First-principles data

Q: What does r2SCAN give for TlUSbO6 (Imma)?
A: The Tl 6s PDOS per atom integrated over occupied states is 1.9, the band center ε_6s − E_VBM of occupied Tl states is -2.98 eV, the Tl 6p PDOS per atom integrated over occupied states is 0.4, the band center ε_6p − E_VBM of occupied Tl states is -2.30 eV, the U 6d PDOS per atom integrated over occupied states is 1.7 and the band center ε_6d − E_VBM of occupied U states is -3.34 eV.

Task: estimate the r2SCAN+U result for Ca2VO3 (P-3m1).
Answer: V 3d PDOS per atom integrated over occupied states 3.5, band center ε_3d − E_VBM of occupied V states -1.18 eV, O 2p PDOS per atom integrated over occupied states 5.3 and band center ε_2p − E_VBM of occupied O states -4.11 eV

Q: What does r2SCAN give for Mg2GaAs (R-3m)?
A: The As 4p PDOS per atom integrated over occupied states is 5.0 and the DOS-weighted average of E − E_F over occupied As 4p states is -3.47 eV.

Q: What does r2SCAN give for HfCoNiCu (Pmmm)?
A: The Hf 5d PDOS per atom integrated over occupied states is 3.3, the DOS-weighted average of E − E_F over occupied Hf 5d states is -3.68 eV, the Co 3d PDOS per atom integrated over occupied states is 8.0, the DOS-weighted average of E − E_F over occupied Co 3d states is -2.08 eV, the Ni 3d PDOS per atom integrated over occupied states is 8.9 and the DOS-weighted average of E − E_F over occupied Ni 3d states is -2.66 eV.

Q: What does r2SCAN give for Pt2CuSn (Pmmn)?
A: The Sn 5p PDOS per atom integrated over occupied states is 2.8 and the DOS-weighted average of E − E_F over occupied Sn 5p states is -4.89 eV.

Q: What does r2SCAN give for La2Zn4Al3Si (P-4m2)?
A: The La 5d PDOS per atom integrated over occupied states is 2.5, the DOS-weighted average of E − E_F over occupied La 5d states is -2.32 eV, the La 4f PDOS per atom integrated over occupied states is 0.2, the DOS-weighted average of E − E_F over occupied La 4f states is -1.62 eV, the Zn 3d PDOS per atom integrated over occupied states is 9.9 and the DOS-weighted average of E − E_F over occupied Zn 3d states is -7.71 eV.

Q: What does r2SCAN give for Y2CoAuAl4 (Amm2)?
A: The Al 3p PDOS per atom integrated over occupied states is 2.3 and the DOS-weighted average of E − E_F over occupied Al 3p states is -2.91 eV.

Q: What does r2SCAN+rVV10 give for C4H4N6O4 (P21/c)?
A: The C 2p PDOS per atom integrated over occupied states is 2.2, the band center ε_2p − E_VBM of occupied C states is -6.13 eV, the H 1s PDOS per atom integrated over occupied states is 0.4, the band center ε_1s − E_VBM of occupied H states is -7.41 eV, the O 2p PDOS per atom integrated over occupied states is 4.4 and the band center ε_2p − E_VBM of occupied O states is -3.53 eV.

Q: What does r2SCAN+U give for Cu2MnV3(PO4)6 (P1)?
A: The Cu 3d PDOS per atom integrated over occupied states is 9.4, the DOS-weighted average of E − E_F over occupied Cu 3d states is -1.89 eV, the Mn 3d PDOS per atom integrated over occupied states is 4.8, the DOS-weighted average of E − E_F over occupied Mn 3d states is -4.59 eV, the V 3d PDOS per atom integrated over occupied states is 2.9 and the DOS-weighted average of E − E_F over occupied V 3d states is -4.46 eV.

Q: What does r2SCAN give for Cu2AsS3 (Cmc21)?
A: The Cu 3d PDOS per atom integrated over occupied states is 9.6, the DOS-weighted average of E − E_F over occupied Cu 3d states is -2.31 eV, the As 4s PDOS per atom integrated over occupied states is 1.8, the DOS-weighted average of E − E_F over occupied As 4s states is -10.85 eV, the As 4p PDOS per atom integrated over occupied states is 2.8 and the S 3p PDOS per atom integrated over occupied states is 4.7.

Task: estimate the r2SCAN result for CmPt2Sn (P63/mmc).
Answer: Sn 5s PDOS per atom integrated over occupied states 1.3, DOS-weighted average of E − E_F over occupied Sn 5s states -8.17 eV, Sn 5p PDOS per atom integrated over occupied states 2.7 and DOS-weighted average of E − E_F over occupied Sn 5p states -3.66 eV

Q: What does r2SCAN give for TiAuSn (P63mc)?
A: The Sn 5p PDOS per atom integrated over occupied states is 3.2 and the DOS-weighted average of E − E_F over occupied Sn 5p states is -3.87 eV.